formula  space group  case  theory  remark  result  measured
trigonal Cs3BaGe2Cl9  P-3m1  -  r2SCAN+rVV10 shifted to the HSE06 gap  -  real part of the refractive index at 589 nm with the electric field perpendicular to c 1.99; refractive index for 589 nm light polarised parallel to the c-axis 1.98  -
orthorhombic Y2PtSi  Amm2  -  mBEEF  -  ΔEf -1.12 eV atom⁻¹  -
MgZn4S4Te  R3m  -  B1WC  -  computed Eg 1.29 eV  -
NdCoC2  Cc  -  r²SCAN  4f moments left out; the magnetic order is undecided  site magnetic moment (max.) 0.29 μ_B; magnetization 0.00 T; absolute DOS spin polarization at EF 0.00 %; energy of the lowest non-ferromagnetic order relative to the ferromagnetic state -3 meV per magnetic atom  -
tetragonal CdSn3Se4  P4/mmm  under +3% shear between [100] and [001]  HSE  -  computed Eg 0.00 eV  -
rhombohedral Eu2BN2Br  R-3m  300 K  r²SCAN  -  lattice thermal conductivity (κl) along [100] 5.7 W/m-K; b-axis lattice thermal conductivity 5.7 W/m-K; lattice thermal conductivity along the c axis 2.7 W/m-K  -
Dy3FeGaS7  P63  -  r²SCAN  -  bulk modulus divided by modulus of rigidity 1.94; longitudinal speed of sound 4.48 km/s; vt 2.48 km/s; average elastic wave velocity vm 2.76 km/s; Debye temperature TD 300 K; κ_min 0.70 W/m-K  -
monoclinic Y3VO5(OH)3  P21/m  -  r2SCAN+U  -  computed Eg 1.95 eV  -
orthorhombic La2CuAlSe5  Cmc21  -  r2SCAN shifted to the HSE06 gap  -  computed absorption threshold measured from the band-gap energy 0.42 eV; E_onset (direct absorption, α = 10/μm) 2.75 eV; optical absorption coefficient for vertical transitions at a wavelength of 589 nm 2.8 per μm; theoretical maximum power conversion efficiency of a 0.5 μm thick solar cell from direct absorption 19.8 %  -
fcc Al(110)/emplectite BiCuS2(100) junction, lattice match 3  -  -  r2SCAN+rVV10  -  shortest interatomic distance across the interface 2.28 angstrom; interface dipole potential 0.152 eV  -
hexagonal NaSc2S3  P63/mmc  -  r²SCAN  -  shear modulus 39 GPa; elastic modulus 98 GPa  -
trigonal PtSSe  P3m1  -  SCAN  -  computed minimum direct energy gap 0.795 eV  -
orthorhombic YZnGa2  Cmcm  -  r²SCAN  -  interband contribution to ε2 at 0.5 eV 36; interband contribution to ε2 at 0.75 eV 35; interband contribution to ε2 at 1 eV 38; interband contribution to ε2 at 1.25 eV 32; interband contribution to ε2 at 1.5 eV 27; interband contribution to ε2 at 2 eV 28  -
triclinic ScPSe2S2  P-1  -  r2SCAN+rVV10  -  avg. Bader vol. (Sc) 10.7 Å³; avg. Bader vol. (P) 12.4 Å³; avg. Bader vol. (Se) 33.0 Å³; avg. Bader vol. (S) 27.4 Å³  -
rhombohedral In3Te2  R-3m  -  r2SCAN+rVV10  -  volume per atom 30.7 Å³/atom  -
tetragonal VCo8  I4/mmm  -  r²SCAN  -  volume per atom 11.0 Å³/atom  -
triclinic C16H4N2S2F6  P-1  -  r2SCAN + SOC  -  electronic band gap at the r2SCAN+SOC level 2.35 eV  -
Li2Sn2S3  C2/m  -  HSE  -  computed minimum vertical gap between the valence and conduction bands 1.58 eV  -
triclinic Mn2FeSnO6  P1  -  HSE  -  maximum magnitude of the atomic-sphere moment μ(Mn) 4.08 μ_B; maximum magnitude of the atomic-sphere moment μ(Fe) 3.94 μ_B; maximum magnitude of the atomic-sphere moment μ(O) 0.10 μ_B  -
orthorhombic Nb5Ru6Pd  Immm  -  r²SCAN  -  lightness (L*) 82; CIE 1976 a* coordinate 0.00; colour coordinate b* -1; chroma in the CIE L*a*b* colour space 1  -
orthorhombic CsNO2  Imm2  -  DFT-LDA  doubtful  hole conductivity effective mass (directional harmonic mean) 2.189 m_0  -
cubic SrCaAuBi(1 1 1)  F-43m  top layer half a plane of Au, then Ca, from the bulk band edges  r2SCAN+rVV10  -  valence band maximum below the vacuum level 3.31 eV  -
D03 Cu3Sn  -  -  MACE-MPA-0 (machine-learned potential)  -  ΔEf 0.06 eV atom⁻¹  Cu3Sn (ε): formation enthalpy = -31 kJ/mol (298 K)
La2Pd4AgSi3  P-4m2  -  r²SCAN  -  450 nm reflectance 42 %; 550 nm reflectance 47 %; 633 nm reflectance 49 %; 650 nm reflectance 50 %  -
YCoC2  Cc  -  r²SCAN  -  stiffness matrix element C46 5.0 GPa  -
delafossite AgRhO2  R-3m  -  r²SCAN  -  maximum polar-mode LO frequency ωLO 642 cm^-1  -
rhombohedral Pb4GeS2Se3  R-3m  (11-20) in-plane biaxial strain of -1.5%  HISS  -  computed Eg 0.61 eV  -
orthorhombic MnTaO5  Pnma  -  r2SCAN+U  -  magnitude of the Mn spin magnetic moment with spin-orbit coupling 1.43 μ_B  -
cubic Ni4InSe8  F-43m  -  r²SCAN  -  Ni 3d PDOS at EF (states/eV/Ni atom) 0.28; In 5s PDOS at EF (states/eV/In atom) 0.028; In 5p PDOS at EF (states/eV/In atom) 0.056; Se 4p PDOS at EF (states/eV/Se atom) 0.29  -
monoclinic Dy2Fe2Si2C  C2/m  -  r²SCAN  -  vibrational Helmholtz free energy at 50 K 50 meV per atom; vibrational Helmholtz free energy at 100 K 48 meV per atom; vibrational Helmholtz free energy at 200 K 35 meV per atom; vibrational Helmholtz free energy at 298 K 13 meV per atom; vibrational Helmholtz free energy at 600 K -94 meV per atom; vibrational Helmholtz free energy at 1000 K -292 meV per atom  -
hexagonal SrPtAs  P-6m2  -  r²SCAN  -  real part of the dielectric constant at a wavelength of 633 nm -5.6; imaginary part of the relative permittivity at 633 nm 6.2  -
CsGdZnTe3  Cmcm  at 300 K  r2SCAN+rVV10  -  v_median of heat carriers along the axis of smallest κ 0.74 km/s; median lifetime of heat-carrying phonons along the direction of lowest thermal conductivity 15 ps  -